Simulation summary

Task: estimate the HSE06 result for HfInSn in Cmcm.
Answer: atomic volume 22 A^3/atom

Q: What does r2SCAN give for TlNbF6 in R-3?
A: The V_zz(Tl) is -2.56 ×10²¹ V/m², the η_Q(Tl) is 0.00, the V_zz(Nb) is -1.22 ×10²¹ V/m², the η_Q(Nb) is 0.00, the unsigned quadrupole coupling constant (QCC) of Nb is 9.45 MHz and the highest ν_NQR(Nb) is 1.57 MHz.

Task: estimate the r2SCAN result for BaNiZn2Ga in P4/mmm.
Answer: net spin moment 0.1 μ_B/atom

Q: What does r2SCAN+D3(BJ) give for C3H5NSe2 in P-1?
A: The ΔH_f is 0.0 eV per atom.

Task: estimate the r2SCAN shifted to the HSE06 gap result for bazirite (BaZrSi3O9).
Answer: long-wavelength limit of the optical refractive index n_∞ 1.66, ε_∞ 2.76, refractive index at a wavelength of 589 nm 1.68, long-wavelength birefringence 0.000, birefringence (λ = 589 nm) 0.001 and constringence 60
Measurements on it find a refractive index of 1.6813 (bazirite, at 589 nm, in the basal plane).

Task: estimate the r2SCAN+rVV10 result for the (0 1 0) surface plane of C16H20CoN14S2 in P-1 (H (out of 3 H) termination above 2 H (out of H2N2), C (out of CH), C, H (out of CH), 2 N (out of H2N2), 2 H (out of 3 H) and CHN).
Answer: shift of the outer H atoms toward the vacuum, relative to the slab midplane -0.05 Å

Task: estimate the r2SCAN result for Ti5CoZn4 in P4/mmm.
Answer: single-crystal elastic constant C11 184 GPa, single-crystal elastic constant C12 74.0 GPa, single-crystal elastic constant C13 113 GPa, single-crystal elastic constant C33 131 GPa, single-crystal elastic constant C44 108 GPa and single-crystal elastic constant C66 73.7 GPa

Task: estimate the HSE06 result for SrMgGaAl2 in Imm2.
Answer: computed E_gap 0.0 eV

Q: What does HSE06 + spin-orbit coupling give for Hf2Se3S in P-3m1?
A: The intrinsic thermopower at 600 K is 173 μV/K and the intrinsic thermopower at 900 K is 88 μV/K.

Task: estimate the r2SCAN+D3(BJ) result for C7H4BrNO in P21.
Answer: ΔH_f 0.0 eV per atom

Q: What does r2SCAN give for Mo3MnGa2C2 in P3m1?
A: The local magnetic moment on Mn is 2.50 μ_B.

Q: What does r2SCAN give for the (1 3 0) surface plane of Tc2MnB in Cmcm?
A: The surface energy γ is 2.8 J m⁻².

Q: What does r2SCAN+rVV10 give for Li6VAt8 in Fm-3m?
A: The net spin moment is 0.0 μ_B/atom.

Q: What does r2SCAN+rVV10 give for Sr6SeS5 in C2/m?
A: The shear modulus is 35.1 GPa, the tensile modulus is 86.2 GPa, the Poisson's ratio σ is 0.23, the D_calc is 3.82 g/cm³, the bulk modulus (K) is 52.9 GPa and the A_U is 0.58.

Q: What does HSE06 + spin-orbit coupling give for HfZrSeS5 in Pm?
A: The thermopower of the undoped material at 900 K assuming DOS-proportional scattering is -497 μV/K.

Task: estimate the r2SCAN with HSE06 band edges result for Ga vacancy in ZnGa3ON3 in P1 (site 1a at 0.5 0.0 0.51) (remark: further charges may be stable).
Answer: charge-state transition level (2-/-) referenced to the VBM 2.08 eV and charge-state transition level (2-/-) under the CBM 0.53 eV

Q: What does r2SCAN+rVV10 give for I4/mmm In(101) on Fm-3m Pd(100), fit 4?
A: The separation work is 3.57 J m⁻², the shortest interatomic distance across the interface is 2.63 Å and the contact potential across the interface is -1.13 eV.

Q: What does r2SCAN give for Ba2Ag3AlGe4 in P-4m2?
A: The color coordinate L* is 72, the CIELAB a* (+ red, − green) is 1, the b* is -5 and the C*_ab is 5.

Q: What does r2SCAN + spin-orbit coupling give for Co3NiPt12 in P4/mmm?
A: The κ (magnetic hardness) is 1.47, the theoretical limit of the magnetic energy product (BH)_max is 61 kJ/m³ and the magnetization due to electron spin is 0.55 T.

Q: What does PBEsol give for a neutral Zn-on-Cu antisite (site 3 of 4) in Cu9ZnGa2 in P4/mmm (48-atom cell)?
A: The electronic density of states near the Fermi level (within about 0.4 eV) is 0.284 states/eV per atom.

Q: What does r2SCAN give for SrLaPtAu in Amm2?
A: The V_zz(Sr) is 1.32 ×10²¹ V/m², the η_Q(Sr) is 0.50, the unsigned quadrupole coupling constant (QCC) of Sr is 9.74 MHz, the highest ν_NQR(Sr) is 1.59 MHz, the V_zz(La) is 5.03 ×10²¹ V/m² and the η_Q(La) is 0.72.

Task: estimate the r2SCAN+rVV10 result for the (0 0 1) surface plane of SiTe2 in I-42d (half a plane of Te termination above Si).
Answer: surface energy γ 0.7 J m⁻²

Task: estimate the r2SCAN+rVV10 result for Sr4SnBiO in Cmcm.
Answer: strontium 4d density of states at the Fermi energy per eV per strontium atom 0.24, tin 5s density of states at the Fermi energy per eV per tin atom 0.013, tin 5p density of states at the Fermi energy per eV per tin atom 2.04, bismuth 6s density of states at the Fermi energy per eV per bismuth atom 0.003, bismuth 6p density of states at the Fermi energy per eV per bismuth atom 0.40 and oxygen 2p density of states at the Fermi energy per eV per oxygen atom 0.028

Q: What does linear response in r2SCAN give for RbKBaCu in P-3m1 (spin-orbit: if heavy)?
A: The r2SCAN electron-phonon coupling constant λ including any spin-orbit correction is 0.19.